| Compound | Space group | Functional | States at the Fermi level [per eV per atom] |
|---|---|---|---|
| Ni4AlGe3 | Cm, #8 | DFT-r2SCAN | 0.46 |
| Mg2Ir2Al | P4/mbm | DFT-r2SCAN | 0.15 |
| Cu2AgZn2Al2 | C2/m, #12 | DFT-r2SCAN | 0.28 |
| MgCoAl5 | P4/mmm, #123 | DFT-r2SCAN | 0.35 |
| YPtCu4 | F-43m | DFT-r2SCAN | 0.67 |
| Zr5Ir6Zn | Immm, #71 | DFT-r2SCAN | 0.58 |
| Eu2Au2Sn5 | P21/m, #11 | DFT-r2SCAN | 0.45 |
| BaAgSb2 | P4/nmm, #129 | r²SCAN+rVV10 | 0.77 |
| PtSbAs | P21/c | DFT-r2SCAN | 0.14 |
| Ti5In6 | Immm, #71 | DFT-r2SCAN | 0.49 |
| Pd5Ag4Zn | P4/mmm, #123 | DFT-r2SCAN | 0.33 |
| Nd2Ni12P7 | P-6 | DFT-r2SCAN | 0.45 |